With DFT-r2SCAN, we obtain for Li3Ga in Fm-3m, No. 225 (biaxially strained by -2.4% in the (110) plane) a lowest zone-centre optic mode frequency (negative when imaginary) of 206.6 cm^-1.
Calculations on YTa2Ru3 in P4/mmm with DFT-PBEsol yield a lowest zone-centre optic mode frequency (negative when imaginary) of 65.58 cm^-1, a phonon-limited in-plane resistivity ρab at 300 K of 45.35 μΩ·cm, a phonon-limited electrical resistivity ρc at 300 K of 42.30 μΩ·cm, a λep of 0.579 and a mean free path le of conduction electrons at 300 K of 5.138 nm.
Calculations on W4S3Se5 in P3m1 (-1.2% biaxial strain in the (0001) plane) with GFN1-xTB (tight binding) (remark: doubtful: it relaxed to a cell whose proportions differ from the given one's by over 8%) yield a lowest zone-centre optic mode frequency (negative when imaginary) of 16.52 cm^-1.
Calculations on AgTaO3 in R-3c with DFT-HSE06 (remark: doubtful: two programs disagree under PBEsol) yield a lowest zone-centre optic mode frequency (negative when imaginary) of -38.75 cm^-1.
With DFT-PBEsol, we obtain for RbICl in P1, No. 1 (lattice fixed to that of KICl) a lowest zone-centre optic mode frequency (negative when imaginary) of 11.59 cm^-1, an average ε∞ of 3.885 and a static refractive index n(0) averaged over directions of 1.971.
Calculations on KNaCdSe2 in I-4m2, No. 119 with DFT (LDA) yield a lowest zone-centre optic mode frequency (negative when imaginary) of 66.81 cm^-1.
With PET-OMAD-S (machine-learned potential), we obtain for PbSi7C8 in F-43m a lowest zone-centre optic mode frequency (negative when imaginary) of 121.9 cm^-1, an orientation-averaged phonon thermal conductivity at 300 K of 90.04 W/(m K) and a mean phonon thermal conductivity κph at 300 K, excluding phonon-isotope scattering of 96.31 W/(m K).
With PET-MAD-S 1.6+D3(BJ) (machine-learned potential), we obtain for nitrogen dioxide in Im-3, No. 204 (at 3 gigapascals) a lowest zone-centre optic mode frequency (negative when imaginary) of 83.56 cm^-1.